Calculated properties

Ba₃Zn₅In₂O₁₁ (100) surface (space group F4̄3m), terminated by a half-occupied layer of Zn, with Ba beneath, from the bulk band edges by r²SCAN → surface electron affinity χ 1.63 eV
Cu₂MgSnTe₄ (110) surface (space group I4̄), terminated by a half-occupied layer of Te, with Te and CuSn beneath, from the bulk band edges by HSE → surface electron affinity χ 4.53 eV
GdP₅ (010) surface (space group P2₁/m), P-terminated, with P, P and P beneath, from the bulk band edges by HSE → surface electron affinity χ 4.85 eV
Al₂GeO₅ (110) surface (space group Cmcm), terminated by 2 O, with O beneath, from the bulk band edges by HSE → surface electron affinity χ 2.34 eV
CdZnSe2 (space group R3m), (11-20) surface, 10.3 Å film by SOGGA → surface electron affinity χ 4.21 eV
Li₃Ba₂TaN₄ (001) surface (space group C2/c), d_slab = 9.6 Å by HSE → surface electron affinity χ 0.82 eV
BiSbSe3, sheet by r²SCAN (remark: doubtful) → electron affinity χ 4.95 eV
cobaltite (CoAsS), (100) slab, AsS-terminated, with 2 Co beneath, from the bulk band edges by r²SCAN → surface electron affinity χ 4.54 eV
LiCaGaN2 (space group P21/c), (102) surface, ending in LiGa over N, from the bulk band edges by r²SCAN → surface electron affinity χ 0.62 eV
SbSiSe3 (space group R-3), (10-14) surface, ending in Se over Se, Sb and Si, from the bulk band edges by r²SCAN+rVV10 → surface electron affinity χ 4.35 eV
Sr₂Bi₂O₇ (001) surface (space group Imma), terminated by a half-occupied layer of O, with a half-occupied layer of Sr₂Bi₂, a half-occupied layer of O and O beneath, from the bulk band edges by HSE → surface electron affinity χ 5.50 eV
ScBr₃ (space group R3̄), nanosheet, 4-layer stack by rVV10 → surface electron affinity χ 4.42 eV
PbO (space group P63mc), sheet, 1 layer by r²SCAN+rVV10 → surface electron affinity χ 2.13 eV
AgInSeS (110) surface (space group Cc), Se-terminated, with In beneath, from the bulk band edges by HSE → surface electron affinity χ 4.87 eV
MgMoTeO₆ (001) surface (space group P2₁2₁2), terminated by 2 O, with Mo beneath, from the bulk band edges by r²SCAN+rVV10 → surface electron affinity χ 4.87 eV
SrAlB3O7 (space group Cmme), (110) surface, ending in half a plane of BO over O, from the bulk band edges by r²SCAN → surface electron affinity χ 1.66 eV